First-principles data

crystal; symmetry; case; method; remark; result; experimental value
NiCu2In4; R-3m; on the lattice of NiAu2In4; HSE06; -; DOS near E_F (about ±0.2 eV) 0.419 states/eV per atom; -
Mo5Al2; R-3m; at the lattice parameters of Fe5Al2; r²SCAN; -; DOS near E_F (about ±0.2 eV) 0.461 states/eV per atom; -
TiIr2Ge; Fm-3m; at the lattice parameters of FeIr2Ge; vdW-DF2; -; "DOS near E_F (about ±0.2 eV) 1.694 states/eV per atom; average v_F 2.096 10⁵ m/s"; -
(10-10)-oriented V2GaC surface; P63/mmc; slab thickness = 7.5 Å; HSE06; -; DOS near E_F (about ±0.2 eV) 0.476 states/eV per atom; -
Au4AgCuAl2; R-3m; applied [11-20]–[1-100] shear of +6.75%; PBEsol; -; "DOS near E_F (about ±0.2 eV) 0.259 states/eV per atom; strain energy per atom 9.875 meV atom⁻¹; stress in shear 2.822 GPa"; -
Ba2ScTiO6; Fm-3m; -; r²SCAN; -; "DOS near E_F (about ±0.2 eV) 0.676 states/eV per atom; arithmetic mean of the Voigt and Reuss shear moduli 86.70 GPa; Young's modulus (Voigt–Reuss–Hill average) 218.5 GPa; single-crystal elastic constant C11 274.5 GPa; single-crystal elastic constant C12 90.47 GPa; single-crystal elastic constant C44 83.32 GPa"; -
Mn2Au4Ni3; C2/m; -; PBEsol; -; "DOS near E_F (about ±0.2 eV) 0.656 states/eV per atom; spin polarization near the Fermi level -43.35 %; highest spin moment of any atom 3.683 Bohr magnetons"; -
L12 FePt3; -; (001) biaxial strain, ε = +1.6%; WC; not the ground state; "DOS near E_F (about ±0.2 eV) 1.151 states/eV per atom; average v_F 3.006 10⁵ m/s; spin polarization near the Fermi level -38.23 %; highest spin moment of any atom 3.170 Bohr magnetons"; unstrained FePt3 (Pm-3m): ordered moment = 3.3 μB (for Fe)